Within r2SCAN with HSE06 band edges, neodymium substituting for zinc in monoclinic ordered ZnSnAs₀.₅P₁.₅ [C2] (remark: 4f levels left out) is found to have a transition level above valence band (+1/0) of 1.39 eV and a transition level below conduction band (+1/0) of 0.01 eV.
Within hybrid DFT (HSE06), H vacancy in C9H5CrNO4 [P21/c] (site 4e at 0.47 0.16 0.99) is found to have a transition level above valence band (+1/0) of 0.84 eV and a transition level below conduction band (+1/0) of 1.85 eV.